Computed values

Compound  Space group  Method  Remark  Result
F5 Fe1 Mg1  P2_1/c, No. 14  r2SCAN+U  -  mean Fe spin magnetic moment including the spin polarization it induces 5 Bohr magnetons
C16H12Br2CuN8  P-1, No. 2  r2SCAN+rVV10  -  mean Cu spin magnetic moment including the spin polarization it induces 1 Bohr magnetons
stannite-type Ag2FeSnS4  -  r²SCAN  -  mean Fe spin magnetic moment including the spin polarization it induces 4 Bohr magnetons
Co1 N2 Sr2  C2/m, No. 12  r²SCAN  -  mean Co spin magnetic moment including the spin polarization it induces 2.13 Bohr magnetons
Ga4 Sc1 V2  I4/mmm, No. 139  r²SCAN  The state that began with all its spins parallel has lost its moments, and lies 115 meV per spin above this order in r2SCAN, which is far less than parallel spins do in the model. So its spins don't follow the model, and none of these values can be relied on  mean V spin magnetic moment including the spin polarization it induces 1.38 Bohr magnetons
Ba2 Cu1 O3  Immm, No. 71  r²SCAN  -  mean Cu spin magnetic moment including the spin polarization it induces 0.49 Bohr magnetons
F7 Re1 Tl2  C2/c, No. 15  r²SCAN  -  mean Re spin magnetic moment including the spin polarization it induces 2 Bohr magnetons
Li4ScOsO6  C2  r²SCAN  -  mean Os spin magnetic moment including the spin polarization it induces 3 Bohr magnetons